Computed values

Co2Si in Fm-3m
functional: WC
D(E) averaged from about 0.2 eV below to about 0.2 eV above E_F: 1.512 states/eV per atom
average Fermi velocity: 2.906 10⁵ m/s
spin polarisation in the vicinity of the Fermi level: -24.47 %
largest single-site spin moment (m_max): 0.171 μB

cubic Cr1 Mo1 V2 in Fm-3m
functional: LDA
D(E) averaged from about 0.2 eV below to about 0.2 eV above E_F: 0.817 states/eV per atom
average Fermi velocity: 5.284 10⁵ m/s

tetragonal Al5 Mn4 Ni1 in P4/mmm
functional: HLE17
D(E) averaged from about 0.2 eV below to about 0.2 eV above E_F: 0.556 states/eV per atom
spin polarisation in the vicinity of the Fermi level: -38.29 %
largest single-site spin moment (m_max): 3.282 μB

orthorhombic Co2 Si2 Ta1 Ti1 in Amm2
functional: HSE06
D(E) averaged from about 0.2 eV below to about 0.2 eV above E_F: 0.366 states/eV per atom

Ti2TaV3C4 in P-3m1, at 16 GPa
functional: PBEsol
D(E) averaged from about 0.2 eV below to about 0.2 eV above E_F: 0.549 states/eV per atom
spin polarisation in the vicinity of the Fermi level: 6.05 %
largest single-site spin moment (m_max): 0.374 μB

La2Ru2GeSi in P4mm, at 8 GPa
functional: r2SCAN+SOC
D(E) averaged from about 0.2 eV below to about 0.2 eV above E_F: 0.728 states/eV per atom

monoclinic Mo1 Se4 Ti1 in Cm
functional: r2SCAN-L
D(E) averaged from about 0.2 eV below to about 0.2 eV above E_F: 0.602 states/eV per atom

FeMn2Ni in P2/m
functional: r2SCAN+SOC
D(E) averaged from about 0.2 eV below to about 0.2 eV above E_F: 1.230 states/eV per atom
largest single-site spin moment (m_max): 2.790 μB
largest orbital moment magnitude on any atom: 0.055 μB

tetragonal Ca1 Lu2 Ru1 in P4/mmm
functional: HSE06
D(E) averaged from about 0.2 eV below to about 0.2 eV above E_F: 0.414 states/eV per atom

orthorhombic In1 O1 Ti3 in Cmcm, at 9 GPa
functional: rMS-RPBEl
D(E) averaged from about 0.2 eV below to about 0.2 eV above E_F: 0.541 states/eV per atom

tetragonal B1 Ge2 La1 Ru2 in P4/mmm
functional: PBEsol
remark: doubtful: the average over energy may be far from the value at the Fermi level itself, and can even change the other way
D(E) averaged from about 0.2 eV below to about 0.2 eV above E_F: 0.486 states/eV per atom

hexagonal Cu5 Si1 in P-62m, -1% uniaxial strain along [11-20]
functional: HISS
D(E) averaged from about 0.2 eV below to about 0.2 eV above E_F: 0.230 states/eV per atom
E_strain: 0.391 meV/atom
longitudinal stress in uniaxial tension (+) or compression (−): -0.198 GPa